First-principles data

We ran EAM (force field) on AgCo2 (P-3m1, #164) and found that its unit-cell volume (Z = 1) is 40.06 Å³.